Simulation summary

With DFT-r2SCAN, we obtain for CsSO3F (P21/c) a highest polar LO phonon frequency of 1334 cm-1. With DFT-r2SCAN, we obtain for Sc3TaPd12 (P4/mmm) an atomic volume of 15.6 Å³/atom. With r2SCAN+U, we obtain for Ca4Ni3FeO8 (R-3m) a largest atom-resolved magnetic moment of 3.52 μB, a saturation magnetization of 0.00 T and a lowest energy among non-FM spin configurations, referenced to FM of -1 meV per magnetic atom. Calculations on the (100) face of Sc2ZrO (Cmmm) (slab thickness = 4.8 Å) with MVS yield a density of states N(E) averaged over approximately E_F ± 0.2 eV of 1.150 states/eV per atom. With r2SCAN + spin-orbit coupling, we obtain for BaLaCdNbO6 (P1) a spin splitting of the valence band of 3 meV, a spin-splitting parameter α of the valence band of 0.09 eV Å and a conduction-band spin splitting of 44 meV. With DFT-r2SCAN, we obtain for Sr3BiO5 (P1) a computed E_g of 2.23 eV. Calculations on D019 Mn3Ge with DFT-PBE yield a formation energy from the elements of -0.08 eV atom⁻¹. Calculations on N incorporated on the O sublattice (N_O) in KCuU2V2O12 (Pc) with the study of a defect (r2SCAN, against HSE06's band edges, with one trapped carrier's self-interaction removed) yield a defect formation energy at mid-gap under the most favorable growth conditions of 3.26 eV. Calculations on Nb on Hf's site in Li2HfO3 (C2/c) with DD-RSH-CAM yield a (+/0) donor level above the valence band of 4.90 eV, a (+/0) donor level below the conduction band of 2.78 eV, a (0/-) acceptor level above the valence band of 5.69 eV, a (0/-) acceptor level below the conduction band of 1.98 eV, a (-/2-) double acceptor level above the valence band of 6.38 eV and a (-/2-) double acceptor level below the conduction band of 1.30 eV. With DFT-r2SCAN, we obtain for Sr5Si2N6 (C2/c) (at 600 K) a lattice contribution to the thermal conductivity of 1.1 W/(m K), a lattice thermal conductivity κ_pure of isotopically pure material of 1.1 W/(m K), a lattice thermal conductivity at a crystallite size of 100 nm of 1.0 W/(m K), a thermal diffusivity of the lattice of 0.47 mm²/s, a C_V/V of 2.31 MJ/(m³ K) and a C_v-weighted anharmonic phonon linewidth as % of frequency of 5.2. Calculations on Sn2ZnBi2 (I4/mmm) with DFT-HSE06 yield a formation energy from the elements of 0.31 eV atom⁻¹. With r2SCAN+rVV10, we obtain for UOI (C2/m) an effective hole mass parallel to b of 3.6 m₀. With DFT-r2SCAN, we obtain for BaAu2In2 (Pnma) an optical reflectivity R at 450 nm of 48 %, an optical reflectivity R at 550 nm of 54 %, an optical reflectivity R at 633 nm of 66 % and an optical reflectivity R at 650 nm of 67 %. Calculations on Ba3Rh2Sn2 (Pbcm) with DFT-r2SCAN yield a D(E_F) with spin-orbit interaction of 0.56 per eV per atom. With PET-MAD-S 1.6 (machine-learned potential), we obtain for V5Au (Cmmm) a bulk modulus of 173 GPa. Calculations on Mn2Co21B6 (Fm-3m) with DFT-r2SCAN yield a magnetization M of 1.25 Bohr magnetons per atom.